DFT results

Formula & Space group & Functional & Optical dielectric constant (real part, 633 nm) & Imaginary dielectric function ε$_{2}$(633 nm) \\
\hline
tetragonal La$_{2}$MgAu$_{4}$Ga$_{3}$ & P$\bar{4}$m2, tetragonal & r²SCAN & -4.7 & 17 \\
orthorhombic MgZr$_{3}$N & Pmmm, orthorhombic & r²SCAN & -2.5 & 23 \\
tetragonal Y$_{2}$Ru$_{5}$SnB$_{2}$ & P4/mbm, tetragonal & r²SCAN & 2.3 & 13 \\
Sc4IrZn & F-43m & r²SCAN & 6.1 & 27 \\